We ran HSE06 + spin-orbit coupling on electrons in alpha-P3N5 [C2/c] and found that its Seebeck coefficient S at T = 300 K and doping concentration 1e+18 cm⁻³ is -610 μV K⁻¹, its Seebeck coefficient S at T = 300 K and doping concentration 1e+19 cm⁻³ is -412 μV K⁻¹ and its Seebeck coefficient S at T = 300 K and doping concentration 1e+20 cm⁻³ is -221 μV K⁻¹.
We ran HSE06 + spin-orbit coupling on conduction electrons in magnesium zinc oxide (Mg$_{15}$ZnO$_{16}$) [#123] and found that its Seebeck coefficient S at T = 300 K and doping concentration 1e+18 cm⁻³ is -362 μV K⁻¹, its Seebeck coefficient S at T = 300 K and doping concentration 1e+19 cm⁻³ is -176 μV K⁻¹ and its Seebeck coefficient S at T = 300 K and doping concentration 1e+20 cm⁻³ is -50 μV K⁻¹.
When holes in La2Hf2O7 [Cmc21] is calculated with r2SCAN + spin-orbit coupling (remark: The holes are so heavy that they may hop rather than move in bands, which the calculation assumes), the Seebeck coefficient S at T = 300 K and doping concentration 1e+18 cm⁻³ is 711 μV K⁻¹, the Seebeck coefficient S at T = 300 K and doping concentration 1e+19 cm⁻³ is 513 μV K⁻¹, the Seebeck coefficient S at T = 300 K and doping concentration 1e+20 cm⁻³ is 317 μV K⁻¹ and the Seebeck coefficient S at T = 300 K and doping concentration 1e+21 cm⁻³ is 144 μV K⁻¹.
When free holes in lithium germanide (Li$_7$Ge$_2$) [#65] is calculated with r2SCAN + spin-orbit coupling (remark: The undoped crystal's own electrons and holes change the coefficient by 10 μV/K or more up to 10²¹ per cm³ at 300 K, up to 10²¹ at 600 K and up to 10²¹ at 900 K, and the second set's often at heavier doping and lower temperature too. Those values, of which some even have their sign reversed, hang on the overlap, and on giving electrons and holes the same relaxation time. r2SCAN can close a real gap. HSE06 gives these bands no gap), the Seebeck coefficient S at T = 300 K and doping concentration 1e+18 cm⁻³ is -5 μV K⁻¹, the Seebeck coefficient S at T = 300 K and doping concentration 1e+19 cm⁻³ is -5 μV K⁻¹, the Seebeck coefficient S at T = 300 K and doping concentration 1e+20 cm⁻³ is -5 μV K⁻¹ and the Seebeck coefficient S at T = 300 K and doping concentration 1e+21 cm⁻³ is -5 μV K⁻¹.
When free holes in Mg$_2$SnGeN$_4$ [#31] is calculated with r2SCAN + spin-orbit coupling, the Seebeck coefficient S at T = 300 K and doping concentration 1e+18 cm⁻³ is 679 μV K⁻¹, the Seebeck coefficient S at T = 300 K and doping concentration 1e+19 cm⁻³ is 481 μV K⁻¹, the Seebeck coefficient S at T = 300 K and doping concentration 1e+20 cm⁻³ is 290 μV K⁻¹ and the Seebeck coefficient S at T = 300 K and doping concentration 1e+21 cm⁻³ is 136 μV K⁻¹.
We ran r2SCAN + spin-orbit coupling on free holes in strontium molybdenum oxide (Sr$_3$MoO$_6$) [#14] (remark: The holes are so heavy that they may hop rather than move in bands, which the calculation assumes) and found that its Seebeck coefficient S at T = 300 K and doping concentration 1e+18 cm⁻³ is 774 μV K⁻¹, its Seebeck coefficient S at T = 300 K and doping concentration 1e+19 cm⁻³ is 575 μV K⁻¹, its Seebeck coefficient S at T = 300 K and doping concentration 1e+20 cm⁻³ is 377 μV K⁻¹ and its Seebeck coefficient S at T = 300 K and doping concentration 1e+21 cm⁻³ is 178 μV K⁻¹.
When conduction electrons in CsNa$_2$Be$_6$(BO$_3$)$_5$ [#5] is calculated with HSE06 + spin-orbit coupling, the Seebeck coefficient S at T = 300 K and doping concentration 1e+18 cm⁻³ is -421 μV K⁻¹, the Seebeck coefficient S at T = 300 K and doping concentration 1e+19 cm⁻³ is -229 μV K⁻¹ and the Seebeck coefficient S at T = 300 K and doping concentration 1e+20 cm⁻³ is -77 μV K⁻¹.
We ran r2SCAN + spin-orbit coupling on free holes in Mg$_5$Te$_4$S [#119] and found that its Seebeck coefficient S at T = 300 K and doping concentration 1e+18 cm⁻³ is 484 μV K⁻¹, its Seebeck coefficient S at T = 300 K and doping concentration 1e+19 cm⁻³ is 294 μV K⁻¹, its Seebeck coefficient S at T = 300 K and doping concentration 1e+20 cm⁻³ is 147 μV K⁻¹ and its Seebeck coefficient S at T = 300 K and doping concentration 1e+21 cm⁻³ is 57 μV K⁻¹.
We ran r2SCAN + spin-orbit coupling on conduction electrons in lanthanum zirconium oxide (La$_2$ZrO$_5$) [#62] and found that its Seebeck coefficient S at T = 300 K and doping concentration 1e+18 cm⁻³ is -669 μV K⁻¹, its Seebeck coefficient S at T = 300 K and doping concentration 1e+19 cm⁻³ is -471 μV K⁻¹, its Seebeck coefficient S at T = 300 K and doping concentration 1e+20 cm⁻³ is -275 μV K⁻¹ and its Seebeck coefficient S at T = 300 K and doping concentration 1e+21 cm⁻³ is -100 μV K⁻¹.
When holes in BaSbO2Cl [Cmcm] is calculated with r2SCAN + spin-orbit coupling, the Seebeck coefficient S at T = 300 K and doping concentration 1e+18 cm⁻³ is 682 μV K⁻¹, the Seebeck coefficient S at T = 300 K and doping concentration 1e+19 cm⁻³ is 483 μV K⁻¹, the Seebeck coefficient S at T = 300 K and doping concentration 1e+20 cm⁻³ is 285 μV K⁻¹ and the Seebeck coefficient S at T = 300 K and doping concentration 1e+21 cm⁻³ is 93 μV K⁻¹.
We ran HSE06 + spin-orbit coupling on conduction electrons in Sb$_3$O$_4$Cl [#13] and found that its Seebeck coefficient S at T = 300 K and doping concentration 1e+18 cm⁻³ is -578 μV K⁻¹, its Seebeck coefficient S at T = 300 K and doping concentration 1e+19 cm⁻³ is -380 μV K⁻¹, its Seebeck coefficient S at T = 300 K and doping concentration 1e+20 cm⁻³ is -192 μV K⁻¹ and its Seebeck coefficient S at T = 300 K and doping concentration 1e+21 cm⁻³ is -74 μV K⁻¹.
When conduction electrons in SeS [#5] is calculated with HSE06 + spin-orbit coupling, the Seebeck coefficient S at T = 300 K and doping concentration 1e+18 cm⁻³ is -606 μV K⁻¹, the Seebeck coefficient S at T = 300 K and doping concentration 1e+19 cm⁻³ is -409 μV K⁻¹, the Seebeck coefficient S at T = 300 K and doping concentration 1e+20 cm⁻³ is -221 μV K⁻¹ and the Seebeck coefficient S at T = 300 K and doping concentration 1e+21 cm⁻³ is -70 μV K⁻¹.
When free holes in rubidium selenide (Rb$_2$Se$_2$) [#189] is calculated with HSE06 + spin-orbit coupling, the Seebeck coefficient S at T = 300 K and doping concentration 1e+18 cm⁻³ is 621 μV K⁻¹, the Seebeck coefficient S at T = 300 K and doping concentration 1e+19 cm⁻³ is 423 μV K⁻¹, the Seebeck coefficient S at T = 300 K and doping concentration 1e+20 cm⁻³ is 235 μV K⁻¹ and the Seebeck coefficient S at T = 300 K and doping concentration 1e+21 cm⁻³ is 103 μV K⁻¹.
When electrons in rhombohedral BaBiO3 [R-3] is calculated with r2SCAN + spin-orbit coupling (remark: The undoped crystal's own electrons and holes change the coefficient by 10 μV/K or more up to 10¹⁸ per cm³ at 300 K, up to 10¹⁹ at 600 K and up to 10²⁰ at 900 K, and the second set's often at heavier doping and lower temperature too. Those values hang on the gap, and on giving electrons and holes the same relaxation time. r2SCAN usually makes a gap too narrow. HSE06 gives these bands a gap of 0.67 eV), the Seebeck coefficient S at T = 300 K and doping concentration 1e+18 cm⁻³ is -405 μV K⁻¹, the Seebeck coefficient S at T = 300 K and doping concentration 1e+19 cm⁻³ is -232 μV K⁻¹, the Seebeck coefficient S at T = 300 K and doping concentration 1e+20 cm⁻³ is -80 μV K⁻¹ and the Seebeck coefficient S at T = 300 K and doping concentration 1e+21 cm⁻³ is -24 μV K⁻¹.
We ran r2SCAN + spin-orbit coupling on conduction electrons in lithium yttrium selenide (LiYSe$_2$) [#166] and found that its Seebeck coefficient S at T = 300 K and doping concentration 1e+18 cm⁻³ is -517 μV K⁻¹, its Seebeck coefficient S at T = 300 K and doping concentration 1e+19 cm⁻³ is -320 μV K⁻¹, its Seebeck coefficient S at T = 300 K and doping concentration 1e+20 cm⁻³ is -141 μV K⁻¹ and its Seebeck coefficient S at T = 300 K and doping concentration 1e+21 cm⁻³ is -38 μV K⁻¹.
We ran r2SCAN + spin-orbit coupling on free holes in Sn$_4$TeSe$_2$S [#10] (remark: The undoped crystal's own electrons and holes change the coefficient by 10 μV/K or more up to 10¹⁹ per cm³ at 300 K, up to 10²⁰ at 600 K and up to 10²⁰ at 900 K, and the second set's often at heavier doping and lower temperature too. Those values, of which some even have their sign reversed, hang on the overlap, and on giving electrons and holes the same relaxation time. r2SCAN can close a real gap. HSE06 gives these bands no gap) and found that its Seebeck coefficient S at T = 300 K and doping concentration 1e+18 cm⁻³ is -49 μV K⁻¹, its Seebeck coefficient S at T = 300 K and doping concentration 1e+19 cm⁻³ is -40 μV K⁻¹, its Seebeck coefficient S at T = 300 K and doping concentration 1e+20 cm⁻³ is 48 μV K⁻¹ and its Seebeck coefficient S at T = 300 K and doping concentration 1e+21 cm⁻³ is 46 μV K⁻¹.
We ran HSE06 + spin-orbit coupling on conduction electrons in indium tantalum oxide (InTaO$_4$) [#65] and found that its Seebeck coefficient S at T = 300 K and doping concentration 1e+18 cm⁻³ is -460 μV K⁻¹, its Seebeck coefficient S at T = 300 K and doping concentration 1e+19 cm⁻³ is -266 μV K⁻¹, its Seebeck coefficient S at T = 300 K and doping concentration 1e+20 cm⁻³ is -104 μV K⁻¹ and its Seebeck coefficient S at T = 300 K and doping concentration 1e+21 cm⁻³ is -39 μV K⁻¹.
When holes in Sr2CaO3 [Fddd] is calculated with HSE06 + spin-orbit coupling, the Seebeck coefficient S at T = 300 K and doping concentration 1e+18 cm⁻³ is 656 μV K⁻¹, the Seebeck coefficient S at T = 300 K and doping concentration 1e+19 cm⁻³ is 459 μV K⁻¹, the Seebeck coefficient S at T = 300 K and doping concentration 1e+20 cm⁻³ is 273 μV K⁻¹ and the Seebeck coefficient S at T = 300 K and doping concentration 1e+21 cm⁻³ is 138 μV K⁻¹.
We ran r2SCAN + spin-orbit coupling on free holes in SrZr$_4$(AsO$_4$)$_6$ [#148] (remark: The holes are so heavy that they may hop rather than move in bands, which the calculation assumes) and found that its Seebeck coefficient S at T = 300 K and doping concentration 1e+18 cm⁻³ is 782 μV K⁻¹, its Seebeck coefficient S at T = 300 K and doping concentration 1e+19 cm⁻³ is 584 μV K⁻¹, its Seebeck coefficient S at T = 300 K and doping concentration 1e+20 cm⁻³ is 385 μV K⁻¹ and its Seebeck coefficient S at T = 300 K and doping concentration 1e+21 cm⁻³ is 182 μV K⁻¹.
When electrons in AlB2-type ZrB2 [P6/mmm] is calculated with HSE06 + spin-orbit coupling, the Seebeck coefficient S at T = 300 K and doping concentration 1e+18 cm⁻³ is -10 μV K⁻¹, the Seebeck coefficient S at T = 300 K and doping concentration 1e+19 cm⁻³ is -10 μV K⁻¹, the Seebeck coefficient S at T = 300 K and doping concentration 1e+20 cm⁻³ is -10 μV K⁻¹ and the Seebeck coefficient S at T = 300 K and doping concentration 1e+21 cm⁻³ is -8 μV K⁻¹.
When electrons in Cu3VTe3Se [R3m] is calculated with r2SCAN + spin-orbit coupling (remark: The undoped crystal's own electrons and holes change the coefficient by 10 μV/K or more up to 10¹⁹ per cm³ at 600 K and up to 10²⁰ at 900 K, and the second set's often at heavier doping and lower temperature too. Those values, of which some even have their sign reversed, hang on the gap, and on giving electrons and holes the same relaxation time. r2SCAN usually makes a gap too narrow. HSE06 gives these bands a gap of 1.03 eV), the Seebeck coefficient S at T = 300 K and doping concentration 1e+18 cm⁻³ is -698 μV K⁻¹, the Seebeck coefficient S at T = 300 K and doping concentration 1e+19 cm⁻³ is -500 μV K⁻¹, the Seebeck coefficient S at T = 300 K and doping concentration 1e+20 cm⁻³ is -306 μV K⁻¹ and the Seebeck coefficient S at T = 300 K and doping concentration 1e+21 cm⁻³ is -139 μV K⁻¹.
When conduction electrons in bismuth indium tantalum oxide (Bi$_3$InTa$_4$O$_{16}$) [#1] is calculated with r2SCAN + spin-orbit coupling, the Seebeck coefficient S at T = 300 K and doping concentration 1e+18 cm⁻³ is -637 μV K⁻¹, the Seebeck coefficient S at T = 300 K and doping concentration 1e+19 cm⁻³ is -439 μV K⁻¹, the Seebeck coefficient S at T = 300 K and doping concentration 1e+20 cm⁻³ is -244 μV K⁻¹ and the Seebeck coefficient S at T = 300 K and doping concentration 1e+21 cm⁻³ is -74 μV K⁻¹.
When free holes in cadmium aluminum bismuth telluride (CdAlBiTe) [#160] is calculated with HSE06 + spin-orbit coupling, the Seebeck coefficient S at T = 300 K and doping concentration 1e+18 cm⁻³ is 225 μV K⁻¹, the Seebeck coefficient S at T = 300 K and doping concentration 1e+19 cm⁻³ is 99 μV K⁻¹ and the Seebeck coefficient S at T = 300 K and doping concentration 1e+20 cm⁻³ is 54 μV K⁻¹.
We ran r2SCAN + spin-orbit coupling on electrons in Bi6GeSe10 [R-3m] (remark: The undoped crystal's own electrons and holes change the coefficient by 10 μV/K or more up to 10¹⁸ per cm³ at 300 K, up to 10¹⁹ at 600 K and up to 10¹⁹ at 900 K, and the second set's often at heavier doping and lower temperature too. Those values hang on the gap, and on giving electrons and holes the same relaxation time. r2SCAN usually makes a gap too narrow. HSE06 gives these bands a gap of 0.18 eV) and found that its Seebeck coefficient S at T = 300 K and doping concentration 1e+18 cm⁻³ is -202 μV K⁻¹, its Seebeck coefficient S at T = 300 K and doping concentration 1e+19 cm⁻³ is -100 μV K⁻¹ and its Seebeck coefficient S at T = 300 K and doping concentration 1e+20 cm⁻³ is -43 μV K⁻¹.
When free holes in K$_2$SiO$_2$(NH$_2$)$_2$ [#14] is calculated with r2SCAN + spin-orbit coupling (remark: The holes are so heavy that they may hop rather than move in bands, which the calculation assumes), the Seebeck coefficient S at T = 300 K and doping concentration 1e+18 cm⁻³ is 789 μV K⁻¹, the Seebeck coefficient S at T = 300 K and doping concentration 1e+19 cm⁻³ is 591 μV K⁻¹, the Seebeck coefficient S at T = 300 K and doping concentration 1e+20 cm⁻³ is 393 μV K⁻¹ and the Seebeck coefficient S at T = 300 K and doping concentration 1e+21 cm⁻³ is 195 μV K⁻¹.
We ran HSE06 + spin-orbit coupling on conduction electrons in La$_3$AgSiS$_7$ [#173] and found that its Seebeck coefficient S at T = 300 K and doping concentration 1e+18 cm⁻³ is -552 μV K⁻¹, its Seebeck coefficient S at T = 300 K and doping concentration 1e+19 cm⁻³ is -355 μV K⁻¹ and its Seebeck coefficient S at T = 300 K and doping concentration 1e+20 cm⁻³ is -164 μV K⁻¹.
When conduction electrons in silver scandium selenide (AgScSe$_2$) [#164] is calculated with HSE06 + spin-orbit coupling, the Seebeck coefficient S at T = 300 K and doping concentration 1e+18 cm⁻³ is -555 μV K⁻¹, the Seebeck coefficient S at T = 300 K and doping concentration 1e+19 cm⁻³ is -358 μV K⁻¹, the Seebeck coefficient S at T = 300 K and doping concentration 1e+20 cm⁻³ is -176 μV K⁻¹ and the Seebeck coefficient S at T = 300 K and doping concentration 1e+21 cm⁻³ is -59 μV K⁻¹.
When free holes in copper gold sulfide (CuAuS$_4$) [#13] is calculated with r2SCAN + spin-orbit coupling (remark: The undoped crystal's own electrons and holes change the coefficient by 10 μV/K or more up to 10¹⁸ per cm³ at 300 K, up to 10¹⁹ at 600 K and up to 10²⁰ at 900 K, and the second set's often at heavier doping and lower temperature too. Those values, of which some even have their sign reversed, hang on the gap, and on giving electrons and holes the same relaxation time. r2SCAN usually makes a gap too narrow. HSE06 gives these bands a gap of 0.71 eV), the Seebeck coefficient S at T = 300 K and doping concentration 1e+18 cm⁻³ is 320 μV K⁻¹, the Seebeck coefficient S at T = 300 K and doping concentration 1e+19 cm⁻³ is 283 μV K⁻¹, the Seebeck coefficient S at T = 300 K and doping concentration 1e+20 cm⁻³ is 127 μV K⁻¹ and the Seebeck coefficient S at T = 300 K and doping concentration 1e+21 cm⁻³ is 46 μV K⁻¹.
We ran r2SCAN + spin-orbit coupling on conduction electrons in calcium tin fluoride (CaSnF$_6$) [#225] and found that its Seebeck coefficient S at T = 300 K and doping concentration 1e+18 cm⁻³ is -455 μV K⁻¹, its Seebeck coefficient S at T = 300 K and doping concentration 1e+19 cm⁻³ is -261 μV K⁻¹, its Seebeck coefficient S at T = 300 K and doping concentration 1e+20 cm⁻³ is -97 μV K⁻¹ and its Seebeck coefficient S at T = 300 K and doping concentration 1e+21 cm⁻³ is -23 μV K⁻¹.
When holes in the valence band of hexagonal B<sub>2</sub>Ir<sub>3</sub>Tb [P6/mmm, #191] is calculated with r2SCAN + spin-orbit coupling (remark: The undoped crystal's own electrons and holes change the coefficient by 10 μV/K or more up to 10²¹ per cm³ at 300 K, up to 10²¹ at 600 K and up to 10²¹ at 900 K, and the second set's often at heavier doping and lower temperature too. Those values, of which some even have their sign reversed, hang on the overlap, and on giving electrons and holes the same relaxation time. r2SCAN can close a real gap. In the DFT code and without spin-orbit coupling, HSE06 gives these bands no gap), the Seebeck coefficient S at T = 300 K and doping concentration 1e+18 cm⁻³ is -11 μV K⁻¹, the Seebeck coefficient S at T = 300 K and doping concentration 1e+19 cm⁻³ is -11 μV K⁻¹, the Seebeck coefficient S at T = 300 K and doping concentration 1e+20 cm⁻³ is -11 μV K⁻¹ and the Seebeck coefficient S at T = 300 K and doping concentration 1e+21 cm⁻³ is -9 μV K⁻¹.
We ran r2SCAN + spin-orbit coupling on conduction electrons in InAlSeS$_2$ [#36] and found that its Seebeck coefficient S at T = 300 K and doping concentration 1e+18 cm⁻³ is -342 μV K⁻¹, its Seebeck coefficient S at T = 300 K and doping concentration 1e+19 cm⁻³ is -160 μV K⁻¹, its Seebeck coefficient S at T = 300 K and doping concentration 1e+20 cm⁻³ is -67 μV K⁻¹ and its Seebeck coefficient S at T = 300 K and doping concentration 1e+21 cm⁻³ is -43 μV K⁻¹.
We ran r2SCAN + spin-orbit coupling on electrons in 3R-WSe2 [R3m] (remark: The undoped crystal's own electrons and holes change the coefficient by 10 μV/K or more up to 10¹⁸ per cm³ at 900 K, and the second set's often at heavier doping and lower temperature too. Those values hang on the gap, and on giving electrons and holes the same relaxation time. r2SCAN usually makes a gap too narrow. HSE06 gives these bands a gap of 1.36 eV) and found that its Seebeck coefficient S at T = 300 K and doping concentration 1e+18 cm⁻³ is -500 μV K⁻¹, its Seebeck coefficient S at T = 300 K and doping concentration 1e+19 cm⁻³ is -304 μV K⁻¹, its Seebeck coefficient S at T = 300 K and doping concentration 1e+20 cm⁻³ is -131 μV K⁻¹ and its Seebeck coefficient S at T = 300 K and doping concentration 1e+21 cm⁻³ is -68 μV K⁻¹.